Formula	Space group	Functional	Result
GeNiPt	F-43m	MS1	conventional cell volume 176.1 Å³; number of formula units Z 4; volume per atom 14.68 Å³
Bi2GeI2	R-3m	PBE+D3(BJ)	volume of the conventional unit cell (hexagonal axes, Z = 3) 502.8 Å³; volume per atom 33.52 Å³